ZrTiV<sub>2</sub>Mo<sub>4</sub>N<sub>8</sub> [C2/m, #12] by PBEsol => volume of the conventional unit cell 309.4 Å³, number of atoms in the cell 32